EAM (force field) gives TiFe3Co2 (Cmmm) a unit cell volume (Z = 2) of 146.3 Å³.
DFT-PBE gives PtSn4 (Ccce) a conventional cell volume (20 atoms) of 494.7 Å³ and a volume per atom of 24.74 Å³.
DFT-r2SCAN gives Hf4CoSi (I422) a unit cell volume of 217.0 Å³ and a number of atoms in the cell of 12.
r²SCAN+D3(BJ) predicts that Y2TeH4 (R-3m) has a volume of the unit cell (hexagonal axes) of 285.7 Å³ and a number of formula units Z of 3.
PET-OMat-S (machine-learned potential) gives YAlN2 (P-6m2) a unit cell volume (Z = 1) of 56.61 Å³.
DFT-r2SCAN gives NbSi2C3 (I-4m2) a unit-cell volume (12 atoms) of 140.0 Å³.
r²SCAN+U gives Ni3MnO4 (Cmmm) a unit cell volume of 153.0 Å³, a number of formula units Z of 2 and a volume per atom of 9.560 Å³.
PET-OMat-S (machine-learned potential) gives MoNiGeSi (P2_1/m) a unit cell volume of 115.8 Å³ and a number of atoms in the cell of 8.
DFT-r2SCAN predicts that CdHfTiO5 (Cmc2_1) has a unit cell volume of 428.5 Å³ and a number of atoms in the cell of 32.
r²SCAN+rVV10 gives GeSb2S2Te2 (R3m) a unit cell volume (hexagonal axes) of 566.1 Å³ and a number of atoms in the cell of 21.
r²SCAN+U predicts that MnVO3 (I4_1/amd) has a volume of the conventional unit cell (Z = 8) of 592.4 Å³.
DFT-PBEsol gives GdBi2O4I (P4/mmm) a unit cell volume (Z = 1) of 145.9 Å³.